Simulation summary

We ran r2SCAN+rVV10 on BaPt2CuAgAu [Pma2] (2 + 2 superlattice) and found that its density of states within about 0.4 eV of the Fermi energy is 0.331 states/eV per atom. When Co2Al5 [No. 194] is calculated with LDA, the density of states within about 0.4 eV of the Fermi energy is 0.282 states/eV per atom. We ran LDA on B_{C} in V4AgGaC2 [No. 187] (1 in every 8 substituted) and found that its density of states within about 0.4 eV of the Fermi energy is 0.588 states/eV per atom. When a neutral Si vacancy (site 2 of 4) in TiNi3Si4 [Pm] (32-atom cell) is calculated with HSE06, the density of states within about 0.4 eV of the Fermi energy is 0.360 states/eV per atom. We ran vdW-DF-cx on Cu_{Mn} in MoMnFeAl [No. 99] (1 in every 8 substituted) and found that its density of states within about 0.4 eV of the Fermi energy is 0.685 states/eV per atom. When Zr3TaNb8 [R3m] (+1% biaxial strain in the (10-10) plane) is calculated with r2SCAN+D3(BJ), the density of states within about 0.4 eV of the Fermi energy is 1.419 states/eV per atom, the strain-induced change in total energy is 1.635 meV atom⁻¹ and the average in-plane stress (tensile positive) is 1.415 GPa. We ran r²SCAN on W2Mo8AlNi [No. 2] and found that its density of states within about 0.4 eV of the Fermi energy is 0.790 states/eV per atom, its Voigt–Reuss–Hill shear modulus is 103.3 GPa, its isotropic Young's modulus in the Voigt–Reuss–Hill (VRH) scheme is 272.5 GPa, its mixing energy relative to WMo4Al and WMo4Ni in the C2/m structure is 7.099 meV atom⁻¹, its VRH Poisson's ratio is 0.319 and its longitudinal wave speed cL in a polycrystal is 5.924 km s⁻¹. We ran HSE06 on Mg2YIn5O2 [No. 139] and found that its density of states within about 0.4 eV of the Fermi energy is 0.347 states/eV per atom and its highest phonon frequency at q = 0 for the cell used in the calculation is 473.3 1/cm.